Ba3InSi [C2/m, monoclinic] by r2SCAN meta-GGA => C44 10.2 GPa, C55 8.2 GPa, C66 8.1 GPa, C15 -6.1 GPa, C25 -2.3 GPa, C35 -4.8 GPa
GaSe2 [P-1, triclinic] by r²SCAN+rVV10 => C45 0.4 GPa, C46 -2.2 GPa, C56 1.1 GPa
PrOs4B4 [P4_2/n, tetragonal] by r2SCAN meta-GGA => C16 21.1 GPa
SrZnGa [P-6m2] by r2SCAN meta-GGA => C11 96.6 GPa, C12 20.7 GPa, C13 34.7 GPa, C33 32.9 GPa, C44 29.3 GPa
Y4GeSe2S [P2/m, monoclinic] by r2SCAN meta-GGA => C46 21.4 GPa
MnSnTeO6 [P321, trigonal] by r²SCAN+U and HSE06 => C11 269 GPa, C12 117 GPa, C13 109 GPa, C33 188 GPa, C44 63.4 GPa, C14 2.1 GPa
Ti3NbO8 [P2/m] by r²SCAN+U => C46 -1.2 GPa
Zr4N [Cmce, orthorhombic] by r2SCAN meta-GGA => C44 61.2 GPa, C55 78.0 GPa, C66 37.8 GPa
Sc3Ir2Ga4 [C2/m, monoclinic] by r2SCAN meta-GGA => C46 -7.9 GPa
Sr6Ag2Zn [Fmmm, orthorhombic] by r2SCAN meta-GGA => C44 11.4 GPa, C55 15.9 GPa, C66 11.5 GPa
Bi2O2Se [C2/c] by r²SCAN+rVV10 => C44 3.7 GPa, C55 34.7 GPa, C66 17.2 GPa, C15 -5.2 GPa, C25 -1.8 GPa, C35 -19.5 GPa
TiNb2Ga [P4/mmm, tetragonal] by r2SCAN meta-GGA (remark: elastically unstable) => C11 157 GPa, C12 217 GPa, C13 95.3 GPa, C33 258 GPa, C44 68.0 GPa, C66 116 GPa
CaZnO2 [Pna2_1, orthorhombic] by r2SCAN meta-GGA => C11 145 GPa, C12 116 GPa, C13 85.3 GPa, C22 148 GPa, C23 98.3 GPa, C33 79.0 GPa
TiV2Mo6 [C2/m, monoclinic] by r2SCAN meta-GGA => C46 28.3 GPa
Mg2ZnIn [P4/mmm, tetragonal] by r2SCAN meta-GGA => C11 87.1 GPa, C12 27.7 GPa, C13 37.6 GPa, C33 84.3 GPa, C44 19.9 GPa, C66 22.9 GPa
Y8BiSb3Te4 [R-3m] by r²SCAN+rVV10 => C11 115 GPa, C12 33.6 GPa, C13 49.1 GPa, C33 95.2 GPa, C44 56.4 GPa, C14 -22.8 GPa